First-principles data

Q: What does rev-vdW-DF2 give for NbWSe₄ in P6̄m2?
A: The volume of the conventional unit cell is 127.4 Å³, the number of formula units Z is 1 and the volume per atom is 21.23 Å³.

Q: What does EAM (force field) give for AlCoFe₂ in P4/mmm (remark: doubtful: it relaxed to a cell whose proportions differ from the given one's by over 8%)?
A: The volume of the conventional unit cell (Z = 1) is 49.64 Å³.

Task: estimate the DFT (PBEsol) result for Ti₂SrBaO₆ in Pmm2.
Answer: volume of the conventional unit cell 123.3 Å³ and number of atoms in the cell 10

Task: estimate the DFT (PBE) result for Ag₂BrCl in P4/mmm.
Answer: volume of the conventional unit cell 94.03 Å³, number of formula units Z 1 and volume per atom 23.51 Å³

Q: What does hybrid DFT (HSE06) give for SnNiIn in F4̄3m?
A: The volume of the conventional unit cell (Z = 4) is 233.7 Å³.

Q: What does r2SCAN+rVV10 give for CeBa₂NaSe₄ in P2/m?
A: The volume of the conventional unit cell (8 atoms) is 252.3 Å³.

Q: What does DFT (r2SCAN) give for GaNi₃Zr₂ in P6₃/mmc?
A: The volume of the conventional unit cell is 172.8 Å³ and the number of atoms in the cell is 12.

Task: estimate the PBE+D3(BJ) result for MoTaSb₂Cl₂ in P6̄m2.
Answer: volume of the conventional unit cell 124.1 Å³, number of atoms in the cell 6 and volume per atom 20.68 Å³

Task: estimate the DFT (PBE) result for cubic ScN.
Answer: volume of the conventional unit cell (8 atoms) 91.90 Å³

Task: estimate the r2SCAN+rVV10 result for SnTa2O6 in C2/c.
Answer: volume of the conventional unit cell 460.8 Å³ and number of atoms in the cell 36

Task: estimate the DFT (r2SCAN) result for NaCl-type CaTe.
Answer: volume of the conventional unit cell 260.2 Å³, number of atoms in the cell 8 and volume per atom 32.53 Å³

Task: estimate the rev-vdW-DF2 result for VGeSi in I4mm.
Answer: volume of the conventional unit cell 83.84 Å³ and number of formula units Z 2

Q: What does DFT-LDA give for Ca3SnS4 in P4/mmm?
A: The volume of the conventional unit cell (Z = 1) is 178.4 Å³ and the volume per atom is 22.30 Å³.

Q: What does DFT (r2SCAN) give for Nb₃TaCu₄O₁₂ in C2?
A: The volume of the conventional unit cell is 549.6 Å³ and the number of formula units Z is 2.

Q: What does PET-OMat-S (machine-learned potential) give for NiCoGe₂ in Pmn2₁?
A: The volume of the conventional unit cell (Z = 2) is 107.6 Å³.

Task: estimate the DFT-LDA result for TaWGeSi₃ in Amm2.
Answer: volume of the conventional unit cell 168.1 Å³ and number of formula units Z 2

Task: estimate the rVV10 result for B2NP in P-3m1.
Answer: volume of the conventional unit cell (Z = 2) 87.29 Å³

Q: What does r2SCAN+rVV10 give for La₃N₂ in R3̄m?
A: The volume of the conventional unit cell (hexagonal axes, 15 atoms) is 341.4 Å³.

Task: estimate the DFT-LDA result for CrB in Cmcm.
Answer: volume of the conventional unit cell (8 atoms) 63.43 Å³

Q: What does DFT (PBEsol) give for ZrIn₂C in P6₃/mmc?
A: The volume of the conventional unit cell (8 atoms) is 145.9 Å³.

Q: What does DFT (r2SCAN) give for TiPb₃O₅ in P4mm?
A: The volume of the conventional unit cell (Z = 1) is 153.9 Å³.

Q: What does PET-OMAD-S (machine-learned potential) give for HgRbCsTe in P4₂22?
A: The volume of the conventional unit cell (16 atoms) is 644.3 Å³.

Q: What does r2SCAN+D3 give for Heusler MnCo₂Si?
A: The volume of the conventional unit cell is 171.8 Å³ and the number of formula units Z is 4.

Q: What does hybrid DFT (HSE06) give for Al₂AgLiS₄ in I4̄?
A: The volume of the conventional unit cell is 329.7 Å³ and the number of atoms in the cell is 16.